Calculated properties

Task: estimate the r2SCAN+U+rVV10 result for FeC4O4·2H2O in R-3.
Answer: vibrational entropy at 50 K 20 J/(mol K), vibrational entropy at 100 K 61 J/(mol K), vibrational entropy at 200 K 141 J/(mol K), vibrational entropy at 298 K 208 J/(mol K), vibrational entropy at 600 K 370 J/(mol K) and vibrational entropy at 1000 K 519 J/(mol K)

Task: estimate the r2SCAN result for Mg12Sn7Sr2 in P-6.
Answer: E above hull 4 meV per atom, E_coh per atom 2.61 eV atom⁻¹, electronic density of states at the Fermi level N(E_F) 0.16 per eV per atom, γ_band 8.2 mJ/(mol K²), calculated density 4.03 g/cm3 and formation enthalpy with spin-orbit coupling -0.374 eV atom⁻¹